Simulation summary

1. GePt₈Sr₂ in #38: DFT (r2SCAN) energy above hull 0.0 meV/atom, cohesive energy 5.52 eV/atom, states at Fermi level 0.48 per eV per atom, unenhanced Sommerfeld coefficient 12.5 mJ/(mol K²), density 14.32 g/cm³, formation energy with spin-orbit coupling -0.668 eV/atom
2. ordered CaPd₂Sb₁.₅As₀.₅ in #115: DFT (r2SCAN) energy above hull 42 meV/atom, cohesive energy 3.86 eV/atom, states at Fermi level 0.39 per eV per atom, unenhanced Sommerfeld coefficient 4.65 mJ/(mol K²), density 7.21 g/cm³, formation energy with spin-orbit coupling -0.748 eV/atom
3. Zn2InGa4 in Immm: DFT (r2SCAN) energy above hull 92 meV/atom, cohesive energy 2.30 eV/atom, states at Fermi level 0.37 per eV per atom, unenhanced Sommerfeld coefficient 6.02 mJ/(mol K²), density 6.79 g/cm³
4. Ga₃La₂Pd₄Zn in #115: DFT (r2SCAN) energy above hull 0.0 meV/atom, cohesive energy 4.25 eV/atom, states at Fermi level 0.65 per eV per atom, unenhanced Sommerfeld coefficient 15.4 mJ/(mol K²), density 8.31 g/cm³
5. InSc₅ in #8: DFT (r2SCAN) energy above hull 74 meV/atom, cohesive energy 3.94 eV/atom, states at Fermi level 0.74 per eV per atom, unenhanced Sommerfeld coefficient 10.50 mJ/(mol K²), density 3.91 g/cm³
6. As₈La₅Y₃ in #166: r2SCAN+rVV10 energy above hull 18 meV/atom, cohesive energy 5.48 eV/atom, states at Fermi level 0.05 per eV per atom, unenhanced Sommerfeld coefficient 1.9 mJ/(mol K²), density 5.89 g/cm³
7. SSiTh in #139: DFT (r2SCAN) energy above hull 8 meV/atom, cohesive energy 6.02 eV/atom, states at Fermi level 0.16 per eV per atom, unenhanced Sommerfeld coefficient 1.11 mJ/(mol K²), density 7.37 g/cm³, formation energy with spin-orbit coupling -1.498 eV/atom; vs lab value: SSiTh (tetragonal, P4/nmm): density 7.37 g/cm³ (powder, experimental density)
8. Ce3Pt5Si in Imma: DFT (r2SCAN) energy above hull 3 meV/atom, cohesive energy 6.18 eV/atom, states at Fermi level 1.07 per eV per atom, unenhanced Sommerfeld coefficient 22.77 mJ/(mol K²), density 13.12 g/cm³, formation energy with spin-orbit coupling -1.154 eV/atom
9. HfNp₂Rb₃S₆ in #12: r2SCAN+rVV10 energy above hull 38 meV/atom, cohesive energy 4.94 eV/atom, states at Fermi level 0.34 per eV per atom, unenhanced Sommerfeld coefficient 9.7 mJ/(mol K²), density 5.77 g/cm³, formation energy with spin-orbit coupling -1.763 eV/atom
10. ordered SrIr₂Sn₀.₅Ge₁.₅ in #115: DFT (r2SCAN) energy above hull 58 meV/atom, cohesive energy 5.31 eV/atom, states at Fermi level 0.42 per eV per atom, unenhanced Sommerfeld coefficient 4.95 mJ/(mol K²), density 10.88 g/cm³, formation energy with spin-orbit coupling -0.594 eV/atom
11. Ag₂S₃Sb in #71: DFT (r2SCAN) energy above hull 46 meV/atom, cohesive energy 3.03 eV/atom, states at Fermi level 0.38 per eV per atom, unenhanced Sommerfeld coefficient 5.40 mJ/(mol K²), density 6.03 g/cm³, formation energy with spin-orbit coupling -0.164 eV/atom
12. B₆EuO₁₂Ra₂ in #148: DFT (r2SCAN) energy above hull 0.0 meV/atom, cohesive energy 6.50 eV/atom, states at Fermi level 0.05 per eV per atom, unenhanced Sommerfeld coefficient 2.3 mJ/(mol K²), density 4.98 g/cm³, formation energy with spin-orbit coupling -2.865 eV/atom